DFT results

Crystal & Symmetry & Functional & Remark & Result \\
\hline
amorphous As39Se52Te9 & - & r²SCAN+rVV10 & a learned potential made the glass & electronic dielectric constant 10.0; static dielectric constant 15.6 \\
monoclinic As2Ge3P & C2/m & r²SCAN+rVV10 & - & hydrostatic bulk modulus 23.4 GPa \\
cubic NPd2Ta4 & Fd-3m & DFT (r2SCAN) & - & states at Fermi level with spin-orbit coupling 0.54 per eV per atom \\
C49-TiSi2/InGaAs2(001) metal-semiconductor junction & - & r²SCAN with HSE06 band edges & this method failed a lab check: a barrier's change between two contacts on one III–V crystal; this method failed a lab check: a barrier's change between two nitrides or other such compounds on Si or Ge & electron barrier -0.113 eV; hole barrier 0.632 eV \\